Formula & Space group & Case & Functional & Remark & Result \\
\hline
CoIr3 & P-6m2 & - & r²SCAN & metallic, and in good metals electrons carry most of the heat & Pugh's ductility index (B/G) 2.09; P-wave velocity V$_P$ 5.24 km s⁻¹; v$_t$ 2.83 km s⁻¹; mean sound velocity v$_m$ 3.16 km s⁻¹; Debye temp. 395 K; glass limit of κ$_{lat}$ 1.1 W m-1 K-1 \\
a-Ge–As–Se–S (15 at.% Ge, 11 at.% As, 55 at.% Se and 19 at.% S) & - & - & r2SCAN+rVV10 & a learned potential made the glass; this method failed its lab check; its conductivities tend to be low & AF thermal conductivity at 300 K 0.131 W m-1 K-1; D$_{th}$ at 300 K 0.101 mm²/s \\
TaRhNi$_2$ & P4/mmm, #123 & - & r²SCAN & - & elastic stiffness coefficient c$_{13}$ 183.8 GPa; elastic stiffness coefficient c$_{33}$ 367.2 GPa; elastic stiffness coefficient c$_{44}$ 154.0 GPa; ν$_H$ 0.289; polycrystalline longitudinal sound velocity 5.712 km s⁻¹; isotropic aggregate V$_S$ 3.112 km s⁻¹ \\
Gd$_2$IrO$_6$ & P2$_1$2$_1$2$_1$, #19 & - & r²SCAN & - & O 2p orbital occupancy per atom 4.8; centroid of the occupied O 2p PDOS (E$_{VBM}$ = 0) -2.78 eV \\
amorphous Si64Mg29B7 oxide & - & - & r2SCAN with HSE06's shift & a learned potential made the glass & calculated Tauc band gap 6.393 eV; index of refraction (n) for 633 nm light 1.547 \\
Sr$_3$Ge$_2$B$_6$O$_{16}$ & P$\bar{1}$, #2 & electrons as charge carriers & HSE06+SOC & - & thermoelectric power (TEP) at 600 K with doping of 1e+18 per cubic centimetre -516 uV/K; thermoelectric power (TEP) at 600 K with doping of 1e+19 per cubic centimetre -320 uV/K; thermoelectric power (TEP) at 600 K with doping of 1e+20 per cubic centimetre -142 uV/K; thermoelectric power (TEP) at 600 K with doping of 1e+21 per cubic centimetre -33 uV/K \\
Cs2KCrBr6 & Fm-3m & - & HSE & - & max abs(m) in Cr atomic spheres 2.91 μ_B \\
CaCd & Pnma, #62 & - & GGA-PBEsol & - & atomic volume 28.6 Å³ per atom \\
GdYb$_2$VO$_6$ & C2/m, #12 & - & HSE & - & calculated bandgap energy 0.64 eV \\
Pm-3m ScRh3(110) on R-3 CaPdF6(01-12) & - & - & r2SCAN+rVV10 with HSE06 band edges & this method failed a lab check: a barrier's change between two metals on one substrate & barrier height Φ$_{Bn}$ 1.17 eV; barrier height Φ$_{Bp}$ 3.27 eV \\
C7H9Cl4Hg2NO & P-1 & (100) surface, ending in H2Cl over CCl, H, C, C, N and Hg2C3H3 & r2SCAN+rVV10 & - & γ$_{surf}$ 0.18 J/m^2 \\
Al2AsP & P-4m2 & - & r2SCANh & - & atomic volume 21.6 Å³ per atom \\
Mn$_3$Cr$_2$Te$_8$ & P$\bar{3}$m1, #164 & - & r2SCAN+rVV10 & - & EFG tensor eigenvalue V$_{zz}$ for Mn -1.94 ×10²¹ V/m²; asymmetry parameter η of the Mn EFG tensor 0.19; size of the Mn NMR quadrupolar coupling C$_Q$ 15.5 MHz; highest ν$_{NQR}$(Mn) 4.61 MHz \\
SmNiB$_4$ & I4/mmm, #139 & - & r²SCAN & - & ρλ figure of merit along the worst transport axis 23.0 ×10⁻¹⁶ Ω m² \\
Pm-3m ScPt(110) on P212121 As2O5(101) & - & - & r2SCAN+rVV10 & - & shortest interfacial contact distance 1.87 angstrom; potential step due to the interface dipole -1.89 eV \\
RuNi$_2$Al$_3$ & P$\bar{3}$m1, #164 & - & r²SCAN & - & density of states within about 0.2 eV of the Fermi energy 0.497 states/eV per atom; orientationally averaged unscreened plasma frequency 5.149 eV; basal-plane Drude plasma energy ħω_p 5.121 eV; bare c-axis plasma frequency ω$_p$,c 5.204 eV; direction-averaged ρλ 10.57 10⁻¹⁶ Ω m²; ρλ perpendicular to the c-axis 10.78 10⁻¹⁶ Ω m² \\